Calculated properties

DFT (r2SCAN) predicts that PbSiGe2 (space group No. 38) (-0.8% strain applied along the [100] axis) has a longest distance from Si to its first shell of neighbours of 2.694 Å and a mean transverse strain of 0.168 %.